DFT results

r2SCAN+U and HSE06 predicts that GaCrO3 (C2/c) has a highest LO frequency of the IR-active modes of 803 cm⁻¹.

r2SCAN+rVV10 and HSE06 predicts that AgBi2F12 (P-1) has a highest LO frequency of the IR-active modes of 614 cm⁻¹.

r2SCAN and HSE06 predicts that Ba2Mn2OSe2F2 (I4/mmm) has a highest LO frequency of the IR-active modes of 431 cm⁻¹.

DFT-r2SCAN gives ScAlCO (P63mc) a highest LO frequency of the IR-active modes of 826 cm⁻¹.

r2SCAN+U and HSE06 gives CaNi(CO3)2 (R-3) a highest LO frequency of the IR-active modes of 1574 cm⁻¹.

DFT-r2SCAN predicts that BaCuF5 (Immm) has a highest LO frequency of the IR-active modes of 678 cm⁻¹.

DFT-r2SCAN predicts that Tl2Zr3OF12 (R-3m) has a highest LO frequency of the IR-active modes of 673 cm⁻¹.

DFT-r2SCAN predicts that Bi2ZnF8 (C2/m) has a highest LO frequency of the IR-active modes of 576 cm⁻¹.

r2SCAN+U+rVV10 and HSE06 gives CsVI3 (P63/mmc) a highest LO frequency of the IR-active modes of 213 cm⁻¹.

r2SCAN and HSE06 predicts that Eu2SiO3Cl2 (I4/m) has a highest LO frequency of the IR-active modes of 1064 cm⁻¹.

DFT-r2SCAN predicts that ScAl7N8 (Cm) has a highest LO frequency of the IR-active modes of 894 cm⁻¹.

r2SCAN+U predicts that Mg2Mo3O8 (P63mc) has a highest LO frequency of the IR-active modes of 855 cm⁻¹.

DFT-r2SCAN predicts that RbSbO2 (C2/c) has a highest LO frequency of the IR-active modes of 655 cm⁻¹.

r2SCAN+U and HSE06 gives yttrium chromate(V) (I41/a) a highest LO frequency of the IR-active modes of 918 cm⁻¹.

r2SCAN+U and HSE06 gives CaAg2CoF6 (P21/c) a highest LO frequency of the IR-active modes of 487 cm⁻¹.

DFT-r2SCAN predicts that Bi14O16(SeO4)5 (C2) has a highest LO frequency of the IR-active modes of 910 cm⁻¹.

r2SCAN and r2SCAN+rVV10 predicts that α-platinum dioxide (P-3m1) has a highest LO frequency of the IR-active modes of 651 cm⁻¹.

DFT-r2SCAN gives Sr2Ca(BO3)2 (C2/m) a highest LO frequency of the IR-active modes of 1377 cm⁻¹.

r2SCAN and HSE06 predicts that BiPdTeO6 (P-31c) has a highest LO frequency of the IR-active modes of 658 cm⁻¹.

r2SCAN and r2SCAN+rVV10 gives GeSbF5 (P1) a highest LO frequency of the IR-active modes of 613 cm⁻¹.

r2SCAN+U and HSE06 predicts that Ba2Fe2Ti4O13 (C2/m) has a highest LO frequency of the IR-active modes of 886 cm⁻¹.

DFT-r2SCAN predicts that rhombohedral cadmium uranate has a highest LO frequency of the IR-active modes of 701 cm⁻¹.

r2SCAN and r2SCAN+rVV10 gives N2TeSe2 (C2/m) a highest LO frequency of the IR-active modes of 229 cm⁻¹.

r2SCAN and r2SCAN+rVV10 predicts that defect chalcopyrite zinc gallium telluride has a highest LO frequency of the IR-active modes of 226 cm⁻¹.